First-principles data

tetragonal AgGa14Al (space group P4/mmm, No. 123)
functional: DFT-r2SCAN
interband ε2 at 3 eV: 5.2
interband ε2 at 5 eV: 1.2